Simulation summary

Be2BaAs2 (I4/mmm) by r²SCAN shifted to the HSE06 gap -> refractive index at 589 nm (across c) 3.18, refractive index at 589 nm (along c) 3.51
BaIBr (Pnma) by AM05 -> volume 36.9 Å³/atom
Hf4AlC3 (P63/mmc) by r²SCAN -> formation energy -0.96 eV/atom
CdPt5Ra4 (C2/m) by linear response in r²SCAN -> electron-phonon coupling λ in r2SCAN 0.14
Ga3AgPt4La2 (P-4m2) by r²SCAN -> reflectance (450 nm) 40 %, reflectance (550 nm) 45 %, reflectance (633 nm) 56 %, reflectance (650 nm) 57 %
Al4AgLi3O8 (R-3m) by AM05 -> electron effective mass 0.67 m_e
AgLaCa2 (P4mm) by r²SCAN -> magnetisation 0.061 T, spin polarisation at Fermi level -5 %
Tl3PS3 (R3m) by r²SCAN -> lowest optical phonon at the zone centre (negative if imaginary) 24.55 cm⁻¹